First-principles data

monoclinic Ti4MgSe8 in C2/m
functional: r²SCAN
volume magnetization μ0M: 0.080 T
DOS spin polarization at EF: 87 %

orthorhombic NiMo3B3 in Cmcm
functional: r²SCAN
ħω_p (intraband, unscreened): 3.86 eV
minimum unscreened plasma energy over polarizations: 3.53 eV
total solar absorptance of an opaque surface: 40 %
fraction of daylight transmitted by a 10-nm-thick film: 17 %
width of the hyperbolic frequency range: 0.00 eV
mean imaginary part of the interband dielectric function from 800 to 2500 nm: 47

monoclinic Mg2Sc in C2/m
functional: r²SCAN
resistivity–mean free path product along the worst axis: 24.8 ×10⁻¹⁶ Ω m²

Zr2VPt9 in P4/mmm
functional: r²SCAN
mean Bader effective charge QB of Zr: 1.96 e
mean Bader effective charge QB of V: 1.41 e
mean Bader effective charge QB of Pt: -0.59 e

tetragonal InRh4Sr2As3 in P-4m2
functional: r²SCAN
interband contribution to ε2 at 0.5 eV: 61
interband contribution to ε2 at 0.75 eV: 51
interband contribution to ε2 at 1 eV: 31
interband contribution to ε2 at 1.25 eV: 26
interband contribution to ε2 at 1.5 eV: 21
interband contribution to ε2 at 2 eV: 14

orthorhombic Sc2Se2S in Immm
functional: r²SCAN
avg. on-site spring constant k of Sc: 118 N/m
avg. on-site spring constant k of Se: 112 N/m
avg. on-site spring constant k of S: 98 N/m

Nb6Mo5Co in Immm
functional: PBEsol
average volume per atom: 15.9 Å3/atom

orthorhombic PtNi2P in Cmcm
functional: r²SCAN
width of the hyperbolic frequency range: 0.00 eV
mean imaginary part of the interband dielectric function from 800 to 2500 nm: 34

tetragonal Ni5CaGe3 in P4/mbm
functional: r²SCAN
bulk modulus K: 126 GPa

GeAs4S8 in F-43m
functional: r2SCAN+rVV10
distance to the convex hull: 78 meV atom⁻¹
crystal binding energy relative to isolated atoms: 3.29 eV atom⁻¹
density: 3.60 g/cm3

orthorhombic Co3Zr2Si4 in Cmce, (110) surface, 7.2 Å thick
functional: HSE06
remark: doubtful: it includes the strain energy of another functional's geometry
γ_surf: 2.44 J/m^2

orthorhombic Cu2P8Se3Br2 in Pbcm
functional: r2SCAN+rVV10 shifted to the HSE06 gap
computed blueshift of the absorption onset from the bandgap: 0.28 eV
direct-transition absorption onset at α = 10 × 10⁴ cm⁻¹: 3.15 eV
linear absorption coefficient (direct transitions, 589 nm): 0.00 per μm
ideal solar cell efficiency for a 0.5 μm thick absorber with direct absorption only: 12.3 %